Calculated properties

We ran r2SCAN, harmonic, at constant volume on DyNiAl (space group P-62m) and found that its r2SCAN harmonic phonon heat capacity at 298 K is 70.2 J/(mol K). When MnRu3 (space group P6_3/mmc) is calculated with r2SCAN, harmonic, at constant volume, the r2SCAN harmonic phonon heat capacity at 298 K is 93.2 J/(mol K). When C3Lu2N6 (space group R-3c) is calculated with r2SCAN, harmonic, at constant volume, the r2SCAN harmonic phonon heat capacity at 298 K is 179 J/(mol K). We ran r2SCAN, harmonic, at constant volume on AlGa2N3 (space group Cmc2_1) and found that its r2SCAN harmonic phonon heat capacity at 298 K is 99.6 J/(mol K). We ran r2SCAN, harmonic, at constant volume on AsGaTa (space group P4/nmm) and found that its r2SCAN harmonic phonon heat capacity at 298 K is 70.5 J/(mol K). We ran r2SCAN+rVV10, harmonic, at constant volume on Hf2SbSe6 (space group P-31m) and found that its r2SCAN harmonic phonon heat capacity at 298 K is 216.0 J/(mol K). When diamond-cubic Ge is calculated with r2SCAN, harmonic, at constant volume, the r2SCAN harmonic phonon heat capacity at 298 K is 23.0 J/(mol K). Measurements on it find a heat capacity of 23.2 J/(mol K) (diamond, 300 K). We ran r2SCAN, harmonic, at constant volume on MnP-type NiSi (space group Pnma) and found that its r2SCAN harmonic phonon heat capacity at 298 K is 43.2 J/(mol K). In experiments on it, the heat capacity is 46.3 J/(mol K) (290 to 373 K).